DFT results

Calculations on VGe2 on top of O-terminated diamond (111) with r2SCAN with HSE06 band edges (remark: this method failed its lab check) yield a Schottky barrier Φn of 3.89 eV and a Schottky barrier Φp of 1.40 eV.
With HSE06, we obtain for N substituting for Si at the Y3Si5(0001)/Si(111) interface (1.3 × 10¹⁴ atoms per square centimeter) (remark: another sort of site lies lower; a lone dopant may differ; an idealized interface; the same calculation in r2SCAN failed its lab check) a ΦBn of 0.19 eV and a Schottky barrier height to p-type material, φBp of 0.96 eV.
Calculations on orthorhombic Zn2SnO4 (010) [spinel (110)] with a fcc Ni (110) overlayer with r2SCAN+rVV10 with HSE06 band edges (remark: this method failed a lab check: a barrier's change between two metals on one substrate) yield a Schottky barrier Φn of 0.66 eV and a Schottky barrier Φp of 2.15 eV.
Calculations on Fm-3m Al(110) on Pn-3m Ag2O(110) with r2SCAN+rVV10 with HSE06 band edges (remark: this method failed a lab check: a barrier's change between two metals on one substrate) yield a Schottky barrier Φn of -0.06 eV and a Schottky barrier Φp of 1.10 eV.
With r2SCAN+rVV10 with HSE06 band edges, we obtain for Fm-3m Pt(100) on I41/amd In2S3(001) (remark: this method failed a lab check: a barrier's change between two metals on one substrate) a Schottky barrier Φn of -0.0487 eV and a Schottky barrier Φp of 1.98 eV.
With r2SCAN+rVV10 with HSE06 band edges, we obtain for Bi(0001) on BaSO4(001) (baryte structure) a Schottky barrier Φn of 4.26 eV.
With r2SCAN+rVV10 with HSE06 band edges, we obtain for pyrochlore Gd2Sn2O7 (110) with a cubic ZrB12 (110) overlayer (remark: this method failed a lab check: a barrier's change between two metals on one substrate; 4f levels left out) a Schottky barrier Φn of 2.42 eV and a Schottky barrier Φp of 2.13 eV.
With r2SCAN+rVV10 with HSE06 band edges, we obtain for hexagonal Li3P (0001) with a CsCl-type LiTl (111) overlayer (remark: this method failed a lab check: a barrier's change between two metals on one substrate) a Schottky barrier Φn of 0.20 eV and a Schottky barrier Φp of 1.08 eV.